RhY2Si3 in P6_3/mmc by DFT (r2SCAN) → formation energy -1.00 eV/atom
Ni5Co in Cmmm by PET-OMat-S (machine-learned potential) → formation energy 0.00 eV/atom